First-principles data

Al4Au3Y2Si [P-4m2, No. 115] by r2SCAN → principal EFG component Vzz at the Y site 4.55 ×10²¹ V/m², asymmetry parameter of the electric field gradient at Y 0.46, principal EFG component Vzz at the Si site -3.99 ×10²¹ V/m², asymmetry parameter of the electric field gradient at Si 0.00
barium calcium tungstate [I4/m, No. 87], Tm_Ca defect by r2SCAN with HSE06 band edges (remark: further charges may be stable) → zero-phonon line for hole capture in charge state 0 3.97 eV, Franck–Condon relaxation energy on hole trapping by the 0 charge state 0.82 eV, mean phonon energy ħω for hole capture at q = 0 81 meV, lower-bound Huang-Rhys factor for capture of a hole by the defect with charge 0 10.2, classical activation barrier to radiationless hole capture at a centre of charge 0 3.00 eV, vertical emission energy for radiative hole capture by the 0 state 3.14 eV
Ag2BaGeSeS3 [P1, No. 1] by HSE06 with spin–orbit coupling → S_undoped(900 K) with DOS scattering -137 μV K⁻¹
Mn3Co2O8 [Pmn2_1, No. 31], T = 300 K by r2SCAN+U → lattice thermal conductivity κL 18 W m-1 K-1, lattice thermal conductivity κl in the absence of isotopic disorder 18 W m-1 K-1, polycrystalline lattice thermal conductivity (100 nm grain size) 9.7 W m-1 K-1, lattice thermal diffusivity (D_lat) 6.3 mm²/s, heat capacity at constant volume (Cv) 2.94 MJ/(m³ K), heat-capacity-weighted anharmonic linewidth-to-frequency ratio in percent 0.82
C6H18Cl4MnN2 [P2_1/c, No. 14] by r2SCAN+rVV10 → enthalpy of formation -0.49 eV atom⁻¹
V3GaFeSe8 [R3m, No. 160] by HSE06 → calculated electronic band gap 0.00 eV
aluminum antimonide/In0.4375Ga0.5625As0.0625Sb0.9375 heterostructure on GaSb(001) by HSE06 with spin–orbit coupling → band offset CBM(In0.4375Ga0.5625As0.0625Sb0.9375) − CBM(AlSb) -0.639 eV, band offset VBM(AlSb) − VBM(In0.4375Ga0.5625As0.0625Sb0.9375) -0.523 eV, calculated band gap Eg of AlSb 1.456 eV, calculated band gap Eg of In0.4375Ga0.5625As0.0625Sb0.9375 0.294 eV
K2NiF4-type barium orthostannate, V_O defect, Wyck. 4e, frac. coords [0, 0, 0.16] by HSE06 (remark: further charges may be stable) → (+2/+1) thermodynamic transition level above the valence band edge 2.61 eV, (+2/+1) thermodynamic transition level below the conduction band edge 1.76 eV, (+1/0) thermodynamic transition level above the valence band edge 2.79 eV, (+1/0) thermodynamic transition level below the conduction band edge 1.58 eV
Pd2RhMo [P4mm, No. 99] by r2SCAN → single-crystal elastic constant C11 401 GPa, single-crystal elastic constant C12 112 GPa, single-crystal elastic constant C13 155 GPa, single-crystal elastic constant C33 327 GPa, single-crystal elastic constant C44 110 GPa, single-crystal elastic constant C66 52.1 GPa
AlAsF8 [C2/m, No. 12] by HSE06 → calculated minimum vertical gap between the valence and conduction bands 7.46 eV, calculated band gap with SOC 7.46 eV
AuPt3Y2Ge4 [P-4m2, No. 115] by r2SCAN → 400–700 nm absorption cross section per volume of a sphere in water in the small-particle limit 19 μm²/μm³, 700–1350 nm absorption cross section per volume of a sphere in water in the small-particle limit 7.0 μm²/μm³
Ga2ZnAg9 [P4/mmm, No. 123] by r2SCAN → real part of the dielectric function at 633 nm -21, imaginary relative permittivity (2nk) at 633 nm 6.8